Simulation summary

formula  space group  case  functional  remark  magnetization M [μ_B/atom]
Cs3MgInSn3  Pm, no. 6  -  r²SCAN  -  0.00
Ba4GeC3  C2/m, no. 12  -  r²SCAN  -  0.00
MnMoO4 (manganese molybdate)  C2/c, no. 15  using the CuMoO4 cell parameters  HSE  -  0.83
CsPbCrCl6  P312, no. 149  -  r2SCAN+U+rVV10  -  0.00
Bi(IO3)(SO4) (bismuth iodate sulfate)  P21/c, no. 14  -  r²SCAN  -  0.00
TiTa2ON4  Pmma, no. 51  -  r2SCANh  -  0.00
NaSbTe2  R-3m, no. 166  -  HSE06+D3  -  0.00
TiCo8  I4/mmm  -2.4% uniaxial strain along [001]  mBEEF  doubtful  1.34